Formula; Space group; System; lab value; Theory; Remark; Result
orthorhombic La₅PtAu₂; Pbam; -; -; r2SCAN; -; "ε′(633 nm) -11; imaginary relative permittivity (2nk) at 633 nm 16"
amorphous AlN; -; Fe on Al's site, mean over sites; -; HSE06; "this method missed its lab check in oxides; a learned potential made the glass"; "vertical transition level (+1 → 0) relative to the valence band maximum 1.33 eV; Ec − E_vert(+1→0) 2.16 eV; vertical transition level (0 → -1) relative to the valence band maximum 2.90 eV; Ec − E_vert(0→-1) 0.61 eV; vertical transition level (-1 → 0) relative to the valence band maximum 1.26 eV; Ec − E_vert(-1→0) 2.25 eV"
cubic SrB₆; Pm3̄m; -; -; r2SCAN; -; net magnetization 0.0 μB per atom
hexagonal Ti₂Mo₂SnC₃; P6₃/mmc; -; -; r2SCAN; -; formation enthalpy -0.5 eV/atom
BaCu5Au7; Imm2; -; -; r2SCAN; -; "plasma energy ħω_p 4.21 eV; Fermi velocity vF (rms) 7.15 ×10⁵ m/s; λ × ρ0 21.4 ×10⁻¹⁶ Ω m²; lowest plasma frequency ωp 3.54 eV; maximum Drude plasma frequency 4.61 eV; resistivity scaling figure of merit ρλ for the best axis 18.9 ×10⁻¹⁶ Ω m²"
Ba2GaBiSb; Pmmn; -; -; r²SCAN+rVV10; -; "L* (CIELAB colour) 66; a* 2; color parameter b* 1; chroma C* 2"
I4/mcm Ir3Si(001) on P63mc CdSe(11-20); -; -; -; r²SCAN+rVV10; -; "d_min (film–substrate) 2.51 Å; interface dipole 1.05 eV"
rhombohedral Ca₂Pd₃Cu; R3̄m; -; -; r2SCAN; -; "mean atoms-in-molecules (AIM) charge on Ca 1.35 e; mean atoms-in-molecules (AIM) charge on Pd -0.83 e; mean atoms-in-molecules (AIM) charge on Cu -0.20 e"
spherocobaltite (CoCO₃); -; -; bulk modulus 125 GPa; vdW-DF2; -; incompressibility 111 GPa
Sb in place of Si at the interface of PtSi(001) on Si(001); -; 0.84×10¹⁴ per cm²; -; r2SCAN; "the Fermi level reaches a band edge; an idealized interface; this method failed its lab check"; "Schottky barrier height for electrons, φBn 0.59 eV; ΦBp 0.19 eV"
monoclinic La₈In; C2/m; -; -; r2SCAN; -; "ε2 at 3 eV excluding the intraband (Drude) term 8.9; ε2 at 5 eV excluding the intraband (Drude) term 3.8"
tetragonal Zn₂AuAlTe₄; I4̄2m; (101) surface plane; -; r²SCAN+rVV10; perhaps lowered by a distortion; γ_surf 0.4 J/m2
rhombohedral Ca₂LaNbO₆; R3; -; -; r2SCAN; -; maximum polar LO phonon wavenumber 728 cm⁻¹
orthorhombic Ta₄N; Fddd; without spin polarization; -; r2SCAN; -; "density ρ 15.85 g/cc; atomization energy per atom 7.95 eV/atom; Fermi-level density of states 0.513 per eV per atom"
orthorhombic KPd₂Pb; Pmmn; -; -; r2SCAN; -; net magnetization 0.0 μB per atom
inverse perovskite Sc₃InN; -; -; -; r²SCAN+SOC; -; density of states within about 0.2 eV of the Fermi energy 0.474 states/eV per atom